{"formula": "ordered Mg0.8Zn0.2O", "sg": "I4/m, tetragonal", "case": "(310)-oriented surface", "xc": "r2SCAN+rVV10", "E_vac − E_VBM (semilocal DFT) [eV]": 4.95, "E_vac − E_CBM (semilocal DFT) [eV]": 0.64}
{"formula": "H8N2S13W3", "sg": "P31m, trigonal", "case": "(10-10)-oriented surface, against: water", "xc": "r2SCAN+rVV10", "E_vac − E_VBM (semilocal DFT) [eV]": 4.98, "E_vac − E_CBM (semilocal DFT) [eV]": 3.12}